Calculated properties

We ran r²SCAN on TiTaAgCu2 [I4mm] and found that its conventional cell volume is 149.7 Å³ and its number of atoms in the cell is 10.
When PdCu₄Sn [F4̄3m] is calculated with r²SCAN, the unit cell volume is 327.2 Å³ and the number of formula units Z is 4.
We ran r²SCAN on Rb₄(O₂)₃ [P1] and found that its volume of the unit cell (20 atoms) is 391.0 Å³.
We ran r2SCAN+D3(BJ) on Nb2Te9 [C2/c] and found that its cell volume is 1432 Å³, its number of formula units Z is 4 and its volume per atom is 32.54 Å³.